Computed values

PET-MAD-S 1.6 (machine-learned potential) gives tetragonal AuCuIn₄ intermetallic [I422] a unit cell volume (12 atoms) of 251.1 Å³.
HSE06 gives monoclinic LaLuO₃ (lanthanum lutetium oxide) [C2/m] a unit-cell volume of 289.8 Å³ and a number of atoms in the cell of 20.
PBE gives rock-salt lithium fluoride a conventional cell volume of 66.89 Å³ and a number of formula units Z of 4.
r2SCAN gives Ba2Pt3AgGa4 [P-4m2] a cell volume V (Z = 1) of 214.8 Å³.
r2SCAN predicts that monoclinic Ca₂ZnAl₆ intermetallic [C2/m] has a unit cell volume of 359.3 Å³, a number of formula units Z of 2 and a volume per atom of 19.96 Å³.
r2SCAN+rVV10 gives trigonal ZrSnSe₃Te [P3m1] a volume of the unit cell of 165.3 Å³, a number of formula units Z of 1 and a volume per atom of 27.54 Å³.
SevenNet-0 (machine-learned potential) predicts that monoclinic Hf₅N₅O₂ [C2/m] has a unit cell volume of 281.3 Å³, a number of formula units Z of 2 and a volume per atom of 11.72 Å³.
r2SCAN gives tetragonal Nb₂CrMn₃ intermetallic [P4/mmm] a unit cell volume of 78.81 Å³ and a number of atoms in the cell of 6.
LDA predicts that hexagonal tungsten carbide [P6̄m2] has a unit cell volume (2 atoms) of 20.25 Å³.
r2SCAN+rVV10 gives Ba3CdGa [Cmcm] a conventional cell volume (20 atoms) of 807.4 Å³.
PET-OMat-S (machine-learned potential) predicts that tetragonal ordered Sn₀.₂₅Ge₀.₇₅ [P4̄m2] has a unit cell volume of 108.0 Å³ and a number of atoms in the cell of 4.
r2SCAN gives monoclinic TiW₂O₆ (titanium tungsten oxide) [P2₁/c] a volume of the unit cell (Z = 2) of 196.6 Å³ and a volume per atom of 10.92 Å³.